First-principles data

According to LDA, PbSnSeS (C2, no. 5) has a cell volume of 409.0 Å³ and a number of formula units Z of 4.
According to GAM, Sc₂Te₃ (Fddd, no. 70) has a cell volume of 2574 Å³, a number of formula units Z of 16 and a volume per atom of 32.17 Å³.
At the PET-OMat-S (machine-learned potential) level, LaAu₂Cd (Fm3̄m, no. 225) shows a cell volume (16 atoms) of 378.2 Å³ and a volume per atom of 23.64 Å³.
According to r2SCAN, SrHf3P4 (R-3m) has a cell volume (hexagonal axes) of 481.2 Å³ and a number of formula units Z of 3.
According to PBEsol, Au₂BiCl (R3m, no. 160) has a cell volume (hexagonal axes) of 314.7 Å³ and a number of formula units Z of 3.
At the LDA level, GeBi₂Sb₂S₇ (P3̄m1, no. 164) shows a cell volume of 273.6 Å³ and a number of atoms in the cell of 12.
At the r2SCAN level, Y₂Zr₂O₇ (P1̄, no. 2) shows a cell volume (22 atoms) of 286.4 Å³.
According to PBEsol, Rb₃Li₂I₅ (Immm, no. 71) has a cell volume of 737.0 Å³ and a number of formula units Z of 2.
According to TM, Zn₃Al₅ (Cmmm, no. 65) has a cell volume (Z = 2) of 243.3 Å³.
According to CHGNet 0.3.0 (machine-learned potential), MnZnOTe (P3m1) (remark: doubtful: it relaxed to a cell whose proportions differ from the given one's by over 8%) has a cell volume (Z = 1) of 82.25 Å³.
At the r2SCAN level, PbV₂O₆ (P3̄1m, no. 162) shows a cell volume (9 atoms) of 113.8 Å³.
According to r2SCAN, Co₄Be (P3̄m1, no. 164) has a cell volume (Z = 1) of 50.85 Å³ and a volume per atom of 10.17 Å³.